Simulation summary

Within isotropic Eliashberg theory in r²SCAN, N₈Sc₅Ti₃ (R-3m) is found to have a Tc (isotropic Migdal–Eliashberg) of 0.6 K.